Calculated properties

MgCaPH in R-3m, #166 | TPSS | volume 18.6 A^3/atom